First-principles data

* Ba5Hg3O (I4/mcm), (100) surface: RPBE (remark: relaxed again to an a axis 8% longer than its try's) RPBE-calculated nitrogen adsorption energy ΔE_N* -0.20 eV